[PBE+U] Cu1 K2 O7 V2 in #113: unit cell volume (24 atoms) = 425.0 Å³